| Formula | Symmetry | Theory | Result |
|---|---|---|---|
| tetragonal Y-Ag compound Y5Ag | P4/mmm | r²SCAN | saturation magnetization 0.044 T; spin polarization at E_F -5 % |
| monoclinic CrTi2Se6 (chromium titanium selenide) | C2/m | r2SCAN+rVV10 | saturation magnetization 0.15 T; spin polarization at E_F 17 % |
| orthorhombic YAcCr2O8 (yttrium actinium chromium oxide) | F222 | r2SCAN+U | saturation magnetization 0.13 T |
| orthorhombic Y2Ni3B6 (yttrium nickel boride) | Cmmm | r²SCAN | saturation magnetization 0.058 T; spin polarization at E_F 17 % |
| triclinic NbMoBr6Cl4 | P1 | r2SCAN+U+rVV10 | saturation magnetization 0.034 T |
| trigonal EuLu2S3 (europium lutetium sulfide) | P-3m1 | r²SCAN | saturation magnetization 0.65 T; spin polarization at E_F 15 % |
| monoclinic AcCuIO6 | C2 | r²SCAN | saturation magnetization 0.091 T |
| Ta4CrRu3 | P4/mmm | r²SCAN | saturation magnetization 0.048 T; spin polarization at E_F 39 % |